First-principles data

[PBEsol] Co2Si in P63/mmc: unit-cell volume (Z = 2) = 61.85 Å³, volume per atom = 10.31 Å³
[r2SCAN-L] Zr₄AgAl₃ intermetallic in I4/mmm: unit-cell volume (Z = 2) = 309.0 Å³
[rev-vdW-DF2] W4STe7 in Pm: unit-cell volume (12 atoms) = 295.4 Å³, volume per atom = 24.61 Å³
[r²SCAN] Ti₄BN₂ in Cmcm: unit-cell volume (Z = 4) = 307.2 Å³, volume per atom = 10.97 Å³